First-principles data

compound & symmetry & system & functional & remark & result \\
\hline
C14H13Cl2NO2S & #2 & - & r²SCAN+rVV10 & - & nearest-neighbour H–N distance 1.02 Å; nearest-neighbour C–H distance 1.08 Å; minimum C–C interatomic distance 1.38 Å; nearest-neighbour O–S distance 1.44 Å; nearest-neighbour C–Cl distance 1.73 Å \\
LuSF & R-3m & - & r2SCAN & - & bulk modulus K 90 GPa \\
TiRu2Al3 & Pm & - & PBEsol & - & lowest optical phonon frequency at Γ (imaginary shown as negative) 123.9 cm^-1; λ 0.327; electron MFP at room temperature 6.354 nm \\
northupite (Na3Mg(CO3)2Cl) & - & - & r2SCAN & - & bulk modulus K 54 GPa \\
Eu2SeBr2 & #164 & - & r²SCAN+rVV10 & - & Eu atomic magnetic moment μ(Eu) 6.86 μB; Se atomic magnetic moment μ(Se) -0.06 μB \\
S4N2 & P42nm & - & HSE06 & - & theoretical E_g (direct) 2.43 eV \\
RhPb/Si (001) metal-semiconductor junction & - & - & r²SCAN with HSE06 band edges & this method failed its lab check & barrier height Φ_Bn 0.67 eV; barrier height Φ_Bp 0.44 eV \\
Y3Co2Ga & P4/mmm & - & SevenNet-l3i5 (machine-learned potential) & - & lowest optical phonon frequency at Γ (imaginary shown as negative) 16.62 cm^-1 \\
Sc2Co3Ru & #194 & - & r2SCAN & - & unscreened free-electron (Drude) plasma energy 3.22 eV; minimum unscreened ħω_p over polarizations 2.98 eV; energy of the lowest plasmon mode 9.73 eV; negative of the ratio of the real to the imaginary part of the permittivity at 633 nm 0.12; percentage of solar radiation absorbed by an opaque slab 38 %; T_lum (film thickness 10 nm) 19 % \\
FeSnF4 & #15 & - & r²SCAN+U & - & max. atomic-sphere spin moment m_s 3.43 μB; E(best non-AM order) − E(best AM order) -0.4 meV per magnetic atom \\
Y3Pd2PtSn3 & P-62m & - & r2SCAN & - & mean ε2 over 800–2500 nm (interband only, no Drude term) 18 \\
TbAlTeO6 & P312 & - & r2SCAN & - & conduction-band density-of-states effective mass 0.54 m_0; effective density of states for electrons at room temperature 1e+19 cm^-3; ΔE to next CB 3.06 eV; effective hole mass 4.5 m_0; hole DOS effective mass 14 m_0; effective density of states for holes at room temperature 1.3e+21 cm^-3 \\
NH4MgPO4·6H2O & #31 & O-site vacancy (V_O), Wyckoff 2a, (x, y, z) = (0, 0.45, 0.28), μ_i fixed by the compound's decomposition products & r²SCAN+rVV10 with HSE06 band edges & further charges may be stable & formation energy at the VBM for charge state +2 -3.26 eV; formation energy at the VBM for charge state 0 1.47 eV \\
LiAg2NpS4 & #10 & - & r2SCAN & - & volume 19.7 A^3/atom \\
Sr4Au2Bi5 & #10 & - & r²SCAN+rVV10 & - & T_lum (film thickness 10 nm) 36 %; bandwidth of hyperbolic dispersion 0.00 eV; mean ε2 over 800–2500 nm (interband only, no Drude term) 28 \\
NaLi2AlF6 & #146 & - & r2SCAN & - & VB1–VB2 splitting 0.00 eV \\